Computed values

1. amorphous SiCaMgOx (Si:Ca:Mg = 55:36:9): r2SCAN+rVV10 (remark: a learned potential made the glass) high-frequency dielectric constant ε∞ 2.60, static relative permittivity 7.93
2. amorphous Sn–Se (8 at.% Sn and 92 at.% Se): r2SCAN+rVV10 (remark: a learned potential made the glass) high-frequency dielectric constant ε∞ 7.65, static relative permittivity 10.1
3. amorphous tantalum niobium oxide (Nb/(Ta+Nb) = 0.41): r2SCAN+rVV10 (remark: a learned potential made the glass) high-frequency dielectric constant ε∞ 4.27, static relative permittivity 23.0
4. amorphous Si-Mg-O-N (cation ratio Si:Mg = 73:27, N/(N+O) = 0.73): r2SCAN+rVV10 (remark: a learned potential made the glass) high-frequency dielectric constant ε∞ 3.66, static relative permittivity 9.61
5. amorphous In-Zn-Ga-O (cation ratio In:Zn:Ga = 59:27:14): r2SCAN+rVV10 (remark: a learned potential made the glass) high-frequency dielectric constant ε∞ 4.39, static relative permittivity 16.2
6. amorphous Ti39Ta37Zr24 oxide: r2SCAN+rVV10 (remark: a learned potential made the glass) high-frequency dielectric constant ε∞ 4.80, static relative permittivity 24.6
7. amorphous Ge–Se (39 at.% Ge and 61 at.% Se): r2SCAN+rVV10 (remark: a learned potential made the glass) high-frequency dielectric constant ε∞ 8.03, static relative permittivity 13.5